First-principles data

CoAu3Cu2Sn6 (P-3m1, #164) / PBEsol / volume of the unit cell (12 atoms) 239.5 Å³ / volume per atom 19.96 Å³
BeCd5Te6 (P3m1) / SevenNet-l3i5 (machine-learned potential) / volume of the unit cell (12 atoms) 410.7 Å³
MoWO5 (I4mm, #107) / PBE / unit cell volume 252.1 Å³ / number of formula units Z 2
KTaMoO6 (Cc, #9) / r²SCAN / cell volume V (36 atoms) 579.2 Å³
NaCdSb (Pnma) / r²SCAN / unit-cell volume 323.2 Å³ / number of formula units Z 4
Mg3AsN (Cmcm, #63) / r²SCAN / cell volume V 309.0 Å³ / number of formula units Z 4
Ti2Rh2AsP (P-4m2) / PBEsol / unit cell volume 95.41 Å³ / number of formula units Z 1
AlHTe (Pmn21, #31) / HSE06 / unit-cell volume 166.6 Å³ / number of atoms in the cell 6
Ti3P (Pm-3n, #223) / r²SCAN / conventional cell volume 118.0 Å³ / number of formula units Z 2
Mg2ScNbN4 (P2/m, #10) / r²SCAN / conventional cell volume (8 atoms) 85.44 Å³
Ga4Al2As5Sb (Pm, #6) / PET-MAD-S 1.6 (machine-learned potential) / unit cell volume 286.8 Å³ / number of formula units Z 1
Cs4PtAu3 (C2/m) / r2SCAN+rVV10 / unit cell volume 599.4 Å³ / number of atoms in the cell 16
MgCuPd2 (P4/mmm, #123) / PBEsol / volume of the unit cell 56.08 Å³ / number of atoms in the cell 4
HfZr3S8 (P-43m) / PBE / cell volume 248.2 Å³ / number of atoms in the cell 12 / volume per atom 20.68 Å³
BiFeO2S (P4mm) / PBE / unit cell volume (5 atoms) 82.50 Å³
Ba2MgAgAl4 (C2/m, #12) / PET-OMat-S (machine-learned potential) / cell volume 458.5 Å³ / number of formula units Z 2 / volume per atom 28.66 Å³
Ca3SiO5 (P-43m) / PBEsol / volume of the unit cell 120.9 Å³ / number of atoms in the cell 9
Ag2PbHgCl6 (R3, #146) / r2SCAN+rVV10 / volume of the unit cell (hexagonal axes, 30 atoms) 771.0 Å³
PbSiGe2 (Pmm2, #25) / HISS / volume of the unit cell 101.9 Å³ / number of atoms in the cell 4 / volume per atom 25.46 Å³
ZrTi2N3 (P-3m1, #164) / PET-MAD-S 1.6 (machine-learned potential) / unit cell volume 62.44 Å³ / number of atoms in the cell 6 / volume per atom 10.41 Å³
Au2In6Sn (P-3m1, #164) / PBEsol / conventional cell volume 455.7 Å³ / number of formula units Z 2 / volume per atom 25.31 Å³
ZrTa3O6 (R-3, #148) / HSE06 / unit-cell volume (hexagonal axes) 836.2 Å³ / number of atoms in the cell 60
Sb2ScBiSe3Te3 (Pm) / r2SCAN+D3(BJ) / unit-cell volume 596.1 Å³ / number of atoms in the cell 20
ω-Ta (P6/mmm, #191) / r²SCAN / volume of the unit cell (3 atoms) 55.54 Å³